{"compound": "ScRbPH", "space_group": "P6_3mc, no. 186", "method": "mBEEF", "cell volume V [Å³]": 215.3, "number of formula units Z": 2, "volume per atom [Å³]": 26.91}
{"compound": "ZnPdHf2", "space_group": "Fm-3m, no. 225", "method": "r2SCAN meta-GGA", "conventional cell volume [Å³]": 289.7, "number of formula units Z": 4}
{"compound": "ZrCd2", "space_group": "Fddd", "method": "r2SCAN meta-GGA", "cell volume (24 atoms) [Å³]": 523.3}
{"compound": "Ge3Sn", "space_group": "P6_3mc, no. 186", "method": "PET-OMat-S (machine-learned potential)", "cell volume [Å³]": 216.6, "number of atoms in the cell": 8}
{"compound": "USbBi", "space_group": "P4/nmm", "method": "r2SCAN meta-GGA", "remark": "doubtful: the cells may be in different spin or electronic states, so their differences needn't come from the stated change", "unit cell volume [Å³]": 177.0, "number of atoms in the cell": 6, "volume per atom [Å³]": 29.50}
{"compound": "TaRb2CsPo4", "space_group": "I-42m, no. 121", "method": "GGA-PBEsol", "cell volume (Z = 2) [Å³]": 722.0}
{"compound": "Ta4WVC6", "space_group": "P3m1", "method": "GGA-PBE", "cell volume V [Å³]": 129.2, "number of formula units Z": 1}
{"compound": "B1 NbC", "method": "GGA-PBEsol", "cell volume V [Å³]": 88.01, "number of atoms in the cell": 8}
{"compound": "BaGeO2", "space_group": "Pnma, no. 62", "method": "r2SCAN+rVV10", "cell volume V (16 atoms) [Å³]": 310.6}
{"compound": "Sc2InCu3O6", "space_group": "C2/m", "method": "LDA+U", "volume of the unit cell [Å³]": 302.6, "number of atoms in the cell": 24}
{"compound": "MgZn3Te4", "space_group": "I-42m", "method": "r2SCAN+rVV10", "unit cell volume [Å³]": 471.4, "number of formula units Z": 2, "volume per atom [Å³]": 29.46}
{"compound": "SrBa3O4", "space_group": "R3m, no. 160", "method": "r2SCAN0", "conventional cell volume (hexagonal axes, 24 atoms) [Å³]": 483.4}
{"compound": "PbCu2La2", "space_group": "P4/mbm, no. 127", "method": "GGA-PBE", "cell volume [Å³]": 251.2, "number of formula units Z": 2}
{"compound": "Hg2TeI2", "space_group": "Cc", "method": "HSE06 hybrid DFT", "volume of the unit cell (20 atoms) [Å³]": 834.0}
{"compound": "Sn2CGe", "space_group": "P6_3mc, no. 186", "method": "HSEsol", "cell volume V [Å³]": 170.3, "number of atoms in the cell": 8}
{"compound": "Mn6Li5N6", "space_group": "C2/m, no. 12", "method": "r2SCAN meta-GGA", "unit cell volume [Å³]": 378.1, "number of formula units Z": 2}
{"compound": "AlSc3", "space_group": "Pm-3m, no. 221", "method": "vdW-DF2", "unit cell volume (Z = 1) [Å³]": 88.24}
{"compound": "Tl3SnBr6", "space_group": "R-3", "method": "r2SCAN+rVV10", "unit cell volume (hexagonal axes, 60 atoms) [Å³]": 2125}
{"compound": "GeSnO3", "space_group": "Amm2, no. 38", "method": "GGA-PBE", "conventional cell volume [Å³]": 139.0, "number of formula units Z": 2}
{"compound": "Ti2HfSr2BaO9", "space_group": "P-3m1, no. 164", "method": "GGA-PBE", "conventional cell volume [Å³]": 196.5, "number of formula units Z": 1}
{"compound": "NbAlO3", "space_group": "Pca2_1, no. 29", "method": "r2SCAN meta-GGA", "unit cell volume (Z = 4) [Å³]": 219.6}
{"compound": "Ti2CS", "space_group": "P63/mmc", "method": "DFT-LDA", "volume of the conventional unit cell [Å³]": 94.40, "number of atoms in the cell": 8}
{"compound": "AlGaZn2Ca", "space_group": "C2, no. 5", "method": "GGA-PBEsol", "volume of the conventional unit cell [Å³]": 185.1, "number of atoms in the cell": 10}
{"compound": "MgAgZn2", "space_group": "Fm-3m", "method": "PET-MAD-S 1.6 (machine-learned potential)", "volume of the unit cell [Å³]": 254.8, "number of atoms in the cell": 16}
{"compound": "Ba4Ge3O10", "space_group": "I4/mmm, no. 139", "method": "GGA-PBEsol", "volume of the conventional unit cell [Å³]": 442.7, "number of atoms in the cell": 34}
{"compound": "Pt4Mo", "space_group": "I4/m, no. 87", "method": "r2SCAN meta-GGA", "unit cell volume (10 atoms) [Å³]": 152.3, "volume per atom [Å³]": 15.23}
{"compound": "EuO", "space_group": "Fm-3m, no. 225", "method": "r2SCAN meta-GGA", "cell volume (Z = 4) [Å³]": 128.6, "volume per atom [Å³]": 16.07}
{"compound": "FeRaLiF6", "space_group": "P312, no. 149", "method": "GGA-PBEsol", "cell volume V [Å³]": 137.1, "number of atoms in the cell": 9}
{"compound": "Ga8Ge3SbBr32", "space_group": "C2/m, no. 12", "method": "rev-vdW-DF2", "unit cell volume [Å³]": 2900, "number of atoms in the cell": 88}
{"compound": "ZnSr2Te2F2", "space_group": "P-4m2, no. 115", "method": "SevenNet-0+D3(BJ) (machine-learned potential)", "unit-cell volume [Å³]": 165.9, "number of atoms in the cell": 7}
{"compound": "Ti2ZnCdO6", "space_group": "R3, no. 146", "method": "r2SCAN meta-GGA", "cell volume V (hexagonal axes) [Å³]": 325.2, "number of formula units Z": 3, "volume per atom [Å³]": 10.84}
{"compound": "CsInCl4", "space_group": "P42/nmc", "method": "optB86b-vdW", "conventional cell volume (Z = 2) [Å³]": 442.0}